We ran PBEsol+DMFT on Y2VPt3 (R-3m) and found that its Sommerfeld parameter γ is 37.584 mJ/(mol K²).

We ran PBEsol+DMFT on TaVW2 (Imm2) and found that its Sommerfeld parameter γ is 8.388 mJ/(mol K²).

When RhCo7 (P-6m2) is calculated with PBEsol+DMFT, the Sommerfeld parameter γ is 105.52 mJ/(mol K²).

When SrRh2SiGe (Fmm2) (I4mm order) is calculated with PBEsol+DMFT, the Sommerfeld parameter γ is 3.440 mJ/(mol K²).

We ran PBEsol+DMFT on MgYNi2Si2 (P-3m1) and found that its Sommerfeld parameter γ is 7.530 mJ/(mol K²).

We ran PBEsol+DMFT on the (100) surface of TiCo5 (Cmmm) (3.5 Å thick) and found that its Sommerfeld parameter γ is 201.30 mJ/(mol K²).

We ran PBEsol+DMFT on HfTiSi (Ima2) and found that its Sommerfeld parameter γ is 3.978 mJ/(mol K²).

When Ti4Ru2Fe4Ir2ZnGa3 (Fmm2) is calculated with PBEsol+DMFT, the Sommerfeld parameter γ is 63.41 mJ/(mol K²).